Formula	Case	Method	Phonon thermal conductivity κ_ph in the best heat-conducting direction at 300 K (Boltzmann transport, PBEsol functional) [W/(m·K)]	Directionally averaged isotopically pure lattice thermal conductivity κ_lat at 300 K from the Boltzmann transport equation with the PBEsol functional [W/(m·K)]	PBEsol-BTE ratio of four-phonon to total scattering for heat-transporting modes at T = 300 K [%]	Thermal-conductivity-weighted median phonon mean free path Λ_50 at 300 K (Boltzmann transport, PBEsol) [nm]	κ_lat (a axis, 300 K, PBEsol BTE) [W/(m·K)]	Lattice thermal conductivity along the b axis at 300 K from the Boltzmann transport equation with PBEsol [W/(m·K)]
wurtzite-stannite Cu2CdGeS4	temperature: 300	DFT (PBEsol)	5.84	5.33	18.3	161.9	5.84	4.55